DFT results

Crystal & Symmetry & Theory & Result \\
\hline
GeRu & No. 62 & DFT (r2SCAN) & energy above the hull (EAH) 56 meV per atom; atomisation energy per atom 5.30 eV atom⁻¹; DOS(E$_F$) 0.75 per eV per atom; band value of the electronic specific heat coefficient 3.54 mJ/(mol K²); ρ 9.81 g/cc \\
AgGa$_4$P$_3$Se$_2$ & No. 15 & PET-MAD, harmonic, at constant volume, on a structure that the potential relaxed and DFT didn't & MLIP harmonic C$_V$(298 K) 227 J/(mol K) \\
AlS$_5$ScSr$_2$ & No. 36 & DFT (r2SCAN) & vibrational entropy at 50 K 22.5 J/(mol K); vibrational entropy at 100 K 79.2 J/(mol K); vibrational entropy at 200 K 184.5 J/(mol K); vibrational entropy at 298 K 261.9 J/(mol K); vibrational entropy at 600 K 410.4 J/(mol K); vibrational entropy at 1000 K 522.9 J/(mol K) \\
MoPtSe3Te & Cm & PBEsol+DMFT & Sommerfeld constant 12.540 mJ/(mol K²) \\
WFe2Pt & P4/mmm & DFT (r2SCAN) & energy above the hull (EAH) 195 meV per atom; atomisation energy per atom 5.74 eV atom⁻¹; DOS(E$_F$) 0.63 per eV per atom; band value of the electronic specific heat coefficient 5.96 mJ/(mol K²); ρ 15.15 g/cc; E$_{form}$ (SOC) 0.008 eV atom⁻¹ \\
AsBa$_2$BiSn & No. 11 & r2SCAN+rVV10 & energy above the hull (EAH) 51 meV per atom; atomisation energy per atom 3.67 eV atom⁻¹; DOS(E$_F$) 0.08 per eV per atom; band value of the electronic specific heat coefficient 0.95 mJ/(mol K²); ρ 5.73 g/cc; E$_{form}$ (SOC) -0.959 eV atom⁻¹ \\
CInZr$_3$ & No. 63 & DFT (r2SCAN) & energy above the hull (EAH) 0.0 meV per atom; atomisation energy per atom 6.10 eV atom⁻¹; DOS(E$_F$) 0.61 per eV per atom; band value of the electronic specific heat coefficient 7.25 mJ/(mol K²); ρ 6.94 g/cc \\
CoPb$_2$ & No. 140 & PBEsol+DMFT & Sommerfeld constant 8.727 mJ/(mol K²) \\
CTi$_3$V$_3$ & No. 227 & DFT (r2SCAN) & energy above the hull (EAH) 115 meV per atom; atomisation energy per atom 5.32 eV atom⁻¹; DOS(E$_F$) 0.98 per eV per atom; band value of the electronic specific heat coefficient 16.17 mJ/(mol K²); ρ 5.33 g/cc \\
BaInSr & No. 12 & DFT (r2SCAN) & energy above the hull (EAH) 53 meV per atom; atomisation energy per atom 2.46 eV atom⁻¹; DOS(E$_F$) 0.41 per eV per atom; band value of the electronic specific heat coefficient 2.85 mJ/(mol K²); ρ 3.92 g/cc \\
GeHf$_8$Ni$_3$ & No. 89 & PBEsol+DMFT & Sommerfeld constant 31.28 mJ/(mol K²) \\
HfTaNb6 & Amm2 & DFT (r2SCAN) & energy above the hull (EAH) 38 meV per atom; atomisation energy per atom 6.58 eV atom⁻¹; DOS(E$_F$) 1.35 per eV per atom; band value of the electronic specific heat coefficient 25.44 mJ/(mol K²); ρ 10.29 g/cc; E$_{form}$ (SOC) 0.033 eV atom⁻¹ \\
Cu$_2$Pd$_2$V & No. 12 & DFT (r2SCAN) & energy above the hull (EAH) 41 meV per atom; atomisation energy per atom 4.28 eV atom⁻¹; DOS(E$_F$) 0.39 per eV per atom; band value of the electronic specific heat coefficient 4.55 mJ/(mol K²); ρ 9.75 g/cc \\
Zr6MnSi2 & P-62m & DFT (r2SCAN) & energy above the hull (EAH) 102 meV per atom; atomisation energy per atom 5.67 eV atom⁻¹; DOS(E$_F$) 0.89 per eV per atom; band value of the electronic specific heat coefficient 18.81 mJ/(mol K²); ρ 6.14 g/cc \\
AlCo$_8$Ta$_3$ & No. 156 & DFT (r2SCAN) & energy above the hull (EAH) 100 meV per atom; atomisation energy per atom 5.58 eV atom⁻¹; DOS(E$_F$) 1.06 per eV per atom; band value of the electronic specific heat coefficient 30.0 mJ/(mol K²); ρ 11.41 g/cc; E$_{form}$ (SOC) -0.138 eV atom⁻¹ \\
MoVZr & No. 74 & DFT (r2SCAN) & energy above the hull (EAH) 0.0 meV per atom; atomisation energy per atom 5.43 eV atom⁻¹; DOS(E$_F$) 0.96 per eV per atom; band value of the electronic specific heat coefficient 6.81 mJ/(mol K²); ρ 7.59 g/cc \\